Simulation summary

With r2SCAN, we obtain for MgAl4O7 [C2/c, monoclinic] an energy above the convex hull of 54 meV per atom, a cohesive energy (E_coh) of 6.22 eV per atom and a theoretical density of 3.00 g/cm^3. Measurements on MgAl4O7 (spinel, Fd-3m) find a density of 3.63 g/cm³ (synthetic, alumina-rich).

Calculations on InSnSbSe [R3m, rhombohedral] with r2SCAN+rVV10 yield a formation enthalpy of -0.23 eV per atom.

Calculations on the (010) surface of Mn3Al2Si3 [P-1, triclinic] (Si-terminated, with MnAl2 beneath) with r2SCAN yield a vacuum work function of 4.63 eV.

With r2SCAN, we obtain for Pd2InSn2 [Pmmn] a Pd 4d PDOS per atom integrated over occupied states of 9.4, an occupied Pd 4d band center relative to the Fermi level of -3.72 eV, an In 5s PDOS per atom integrated over occupied states of 1.1, an occupied In 5s band center relative to the Fermi level of -6.27 eV, an In 5p PDOS per atom integrated over occupied states of 2.0 and an occupied In 5p band center relative to the Fermi level of -4.14 eV.